{"formula": "Y5C8Cl2", "sg": "C2/m, #12", "xc": "PBE", "conventional cell volume [Å³]": 517.8, "number of formula units Z": 2}
{"formula": "NaCl-type cadmium(II) selenide", "xc": "HSEsol", "cell volume (Z = 4) [Å³]": 177.5}
{"formula": "RbK2P", "sg": "Fm-3m", "xc": "SevenNet-l3i5 (machine-learned potential)", "cell volume (Z = 4) [Å³]": 535.8}
{"formula": "Sr3HfSnO7", "sg": "I4mm, #107", "xc": "r2SCAN", "cell volume [Å³]": 347.0, "number of atoms in the cell": 24}
{"formula": "Ni8In2Se", "sg": "P4/mmm, #123", "xc": "PET-OMat-S (machine-learned potential)", "unit cell volume (Z = 1) [Å³]": 144.9}
{"formula": "HoCoCrSi2", "sg": "Ibam", "xc": "PBE", "conventional cell volume (Z = 8) [Å³]": 606.8}
{"formula": "IrH2Br6", "sg": "C2/c", "xc": "r²SCAN+rVV10", "cell volume V [Å³]": 914.8, "number of formula units Z": 4}
{"formula": "AlGaNAs", "sg": "Cm, #8", "xc": "PET-OMat-S (machine-learned potential)", "unit cell volume (Z = 4) [Å³]": 268.7}